- tetragonal ZrMnCoSi2 (I-4m2, no. 119): r2SCAN meta-GGA unit-cell volume (10 atoms) 143.7 Å³
- AlBP2 (P3m1): SevenNet-l3i5 (machine-learned potential) unit cell volume 63.00 Å³, number of formula units Z 1
- BaTiN2 (P4/nmm): HISS volume of the unit cell 125.3 Å³, number of formula units Z 2
- orthorhombic Ca2Al2Se5 (Ima2, no. 46): DFT-LDA cell volume V (36 atoms) 840.8 Å³, volume per atom 23.36 Å³
- CsPd2P2 (Cmcm): r²SCAN+rVV10 unit-cell volume 486.6 Å³, number of atoms in the cell 20
- tetragonal Ti3BiTe (P4/nmm, no. 129): r2SCAN meta-GGA conventional cell volume 246.8 Å³, number of atoms in the cell 10, volume per atom 24.68 Å³
- monoclinic arsenic pentachloride (P21/c, no. 14): r²SCAN+D3(BJ) unit cell volume (Z = 8) 1276 Å³
- rhombohedral HgNiMn2O6 (R-3, no. 148): r²SCAN+U unit cell volume (hexagonal axes) 638.4 Å³, number of atoms in the cell 60, volume per atom 10.64 Å³
- Sc2GeC (R3m): r2SCAN meta-GGA volume of the unit cell (hexagonal axes) 199.8 Å³, number of formula units Z 3, volume per atom 16.65 Å³
- ThIrH3 (P21/m): r2SCAN meta-GGA volume of the unit cell (10 atoms) 113.3 Å³, volume per atom 11.33 Å³
- trigonal RbGd3O4F2 (P-3m1, no. 164): r²SCAN+rVV10 cell volume V (10 atoms) 157.6 Å³, volume per atom 15.76 Å³
- monoclinic BaPbF2ClI (Pm, no. 6): DFT (PBEsol) unit cell volume 293.1 Å³, number of atoms in the cell 12, volume per atom 24.43 Å³
- rhombohedral SiTe2Se2 (R-3m, no. 166): r²SCAN+rVV10 volume of the conventional unit cell (hexagonal axes, 15 atoms) 404.8 Å³
- γ-bismuth stannate: HSE06 hybrid DFT cell volume V 1193 Å³, number of formula units Z 8
- BaAgCuSe2 (Cmme): r2SCAN meta-GGA volume of the unit cell 489.4 Å³, number of formula units Z 4, volume per atom 24.47 Å³
- trigonal Fe2Ni (P-3m1, no. 164): EAM (force field) conventional cell volume 32.84 Å³, number of atoms in the cell 3